1. CaYPS (Pmmn): r2SCAN unit cell volume 185.2 Å³, number of formula units Z 2
2. body-centered cubic gold: PBE unit cell volume (2 atoms) 36.06 Å³, volume per atom 18.03 Å³
3. Ta6NbNi6C8 (P6/m): PBE unit cell volume (Z = 1) 239.6 Å³, volume per atom 11.41 Å³
4. Si₆Ta₅Ti₅ (Amm2): r2SCAN unit cell volume 491.2 Å³, number of formula units Z 2
5. Si₂Ti₃ (P4/mbm): r2SCAN unit cell volume (Z = 2) 151.4 Å³
6. AcO₈Rb₃V₂ (P3̄m1): r2SCAN unit cell volume (14 atoms) 269.6 Å³
7. aluminium arsenide (P4₂/mnm): PET-OMat-S (machine-learned potential) unit cell volume (8 atoms) 197.6 Å³, volume per atom 24.70 Å³
8. Br₃Cs₂Ge₂I₃ (Cm): PET-OMat-S (machine-learned potential) unit cell volume 861.1 Å³, number of formula units Z 2
9. Pd (Fm-3m): PBE+D3 unit cell volume (4 atoms) 58.84 Å³
10. SrOs4Sb12 (Im-3): PBE unit cell volume 843.1 Å³, number of formula units Z 2
11. Cr5Cu (P2/m): SevenNet-l3i5 (machine-learned potential) unit cell volume 70.11 Å³, number of formula units Z 1
12. BeZnPb2As4 (I-42m): r2SCAN unit cell volume 401.1 Å³, number of formula units Z 2, volume per atom 25.07 Å³
13. Rh2CuGe (Fm-3m): LDA unit cell volume 201.6 Å³, number of atoms in the cell 16, volume per atom 12.60 Å³
14. EuIrP (P2₁3): r2SCAN unit cell volume 244.3 Å³, number of atoms in the cell 12
15. W2MoC3 (P-6m2): SevenNet-0 (machine-learned potential) unit cell volume 63.22 Å³, number of atoms in the cell 6
16. Al8Te4Se3S (P3m1): PBE+D3(BJ) unit cell volume 431.4 Å³, number of atoms in the cell 16
17. Cd₂Hg₃MgSe₆ (P3m1): PET-OMat-S (machine-learned potential) unit cell volume (Z = 1) 358.0 Å³, volume per atom 29.83 Å³
18. Al3InN4 (Pm-3m): r²SCAN+D3(BJ) unit cell volume 75.94 Å³, number of atoms in the cell 8
19. As₂FeRhSr (C2): r2SCAN unit cell volume (Z = 6) 571.5 Å³
20. Pb₂SeSn₂Te₃ (C2/m): PET-MAD-S 1.6 (machine-learned potential) unit cell volume 520.1 Å³, number of atoms in the cell 16, volume per atom 32.51 Å³
21. La6CoRhC8 (P-1): r2SCAN unit cell volume (Z = 1) 278.5 Å³
22. InGa2AlP2As2 (Cm): r2SCAN unit cell volume (16 atoms) 365.3 Å³, volume per atom 22.83 Å³
23. ilmenite magnesium metastannate: CHGNet 0.3.0 (machine-learned potential) unit cell volume (hexagonal axes, 30 atoms) 352.8 Å³, volume per atom 11.76 Å³
24. Pt₂Si₃Ta (Pmc2₁): MACE-MPA-0 (machine-learned potential) unit cell volume (12 atoms) 184.1 Å³